DFT results

At the DFT-r2SCAN level, magnesium orthostannate (space group Cmc2₁) shows a volume of 10.6 Å³/atom.
According to DFT-r2SCAN, the ordered W₀.₇₅Mo₀.₂₅(1 1 0) surface (space group P4/mmm) (outermost layer a half layer of WMo, subsurface 2 W) has a work function of 3.92 eV.
According to r2SCAN+rVV10, CuSb2F12 (space group P-1) (at 300 K) has a frequency below which heat is carried (50%) of 46 cm-1 and a frequency below which heat is carried (90%) of 199 cm-1.
According to DFT-r2SCAN, the Ca₂Pd₄As₃(1 1 4) surface (space group I4̄m2) has a work function of 4.25 eV.
At the r2SCAN+rVV10 level, In₃SbTe₆ (space group P2₁/m) shows a formation energy of -0.28 eV/atom.
At the r2SCAN+rVV10 level, amorphous Ti90Si10 oxide (remark: a learned potential made the glass) shows a mean Born charge (O) of -2.57 e, a mean Born charge (Si) of 4.05 e and a mean Born charge (Ti) of 5.26 e.
According to DFT-r2SCAN, Ba3SrZn4 (space group P4/mmm) has a states at the Fermi level of 0.70 per eV per atom.
When HfCo2 (Fd-3m) is measured, the bulk modulus is 167 GPa. According to DFT-r2SCAN, C15 HfCo₂ (space group Fd3̄m) has a highest mode slope of 3.5 cm-1/GPa, a highest mode Gruneisen parameter of 1.90, a least Gruneisen parameter of modes from 50 cm-1 of 1.0 and a bulk modulus of 184 GPa.